First-principles data

1. Sb$_{2}$O$_{2}$ClF (P$\bar{1}$): Meep, on r2SCAN+rVV10 with the gap of HSE06 ER of the wire-grid polarizer (WGP) at 193 nm 45.5 dB, transmittance of the wire-grid polariser at a wavelength of 193 nm 27 %
2. Cu$_{2}$TiO$_{4}$ (I4$_{1}$/a): Meep, on r2SCAN+U with the gap of HSE06 ER of the wire-grid polarizer (WGP) at 193 nm 32.0 dB, transmittance of the wire-grid polariser at a wavelength of 193 nm 26 %
3. BiThTe (P4/nmm): Meep, on r2SCAN+rVV10 ER of the wire-grid polarizer (WGP) at 193 nm 18.1 dB, transmittance of the wire-grid polariser at a wavelength of 193 nm 33 %
4. L12 MnPd$_{3}$: Meep, on r2SCAN ER of the wire-grid polarizer (WGP) at 193 nm 9.0 dB, transmittance of the wire-grid polariser at a wavelength of 193 nm 23 %